formula & symmetry & case & theory & remark & defect formation enthalpy with the Fermi energy at midgap [eV] \\
\hline
cubic K₄GeSe₄ & P4̄3n & F_{Se} defect, site 24i at 0.1 0.35 0.61, in the growth that favours it most & r2SCAN+rVV10 with HSE06 band edges & further charges may be stable & 1.30 \\
Ag3SbSe4 & Pmn21 & Se vacancy, site 4b at 0.25 0.62 0.5, in the growth that favours it most & r2SCAN+rVV10 with HSE06 band edges & further charges may be stable; From another starting structure this defect rearranged the whole cell, so a lower form exists, its energies are upper limits, and its levels may be wrong & 0.77 \\
orthorhombic potassium triniobate & Cmcm & Oᵢ defect, in the growth that favours it most & r2SCAN with HSE06 band edges & - & 1.54 \\
NASICON-type RbSn₂(PO₄)₃ & - & Ni_{Sn} defect, site 6c at 0 0 0.15, in the growth that favours it most & r2SCAN with HSE06 band edges & further charges may be stable & 2.04 \\
monoclinic RbBiCr₄O₁₄ & P2₁/c & Pb_{Bi} defect, in equilibrium with the phases into which the crystal would decompose & r2SCAN with HSE06 band edges & - & 0.79 \\
trigonal yttrium trifluoride & P3̄c1 & Ca_{Y} defect, in the growth that favours it most & r2SCAN with HSE06 band edges & further charges may be stable & -1.94 \\
tetragonal Cu₂MgTiS₄ & I4̄2m & Li_{Mg} defect, in the growth that favours it most & r2SCAN with HSE06 band edges & - & 0.14 \\
stibioclaudetite (SbAsO3) & P21/c & F on O's site, site 4e at 0.02 0.59 0.67, in the growth that favours it most & r2SCAN+rVV10 with HSE06 band edges & - & 0.87 \\
monoclinic Ba₂Sn₃O₈ & C2/m & K_{Ba} defect, in the growth that favours it most & r2SCAN with HSE06 band edges & - & 0.66 \\